First-principles data

formula; space group; functional; result
V₃TaC; Pnma; r²SCAN; "unscreened plasma energy of free electrons 3.65 eV; least unscreened plasma energy over polarisations 2.87 eV; lowest plasmon 22.13 eV; sunlight absorbed by an opaque piece 41 %; daylight through a 10 nm film 19 %; width of hyperbolic range 0.00 eV"
Rh₃Cr₂; I4/mmm; r²SCAN; "unscreened plasma energy of free electrons 4.22 eV; lowest plasmon 9.59 eV; plasmonic quality −ε1/ε2 at 633 nm 0.51; sunlight absorbed by an opaque piece 29 %; daylight through a 10 nm film 15 %; mean interband ε2 from 800 to 2500 nm 80"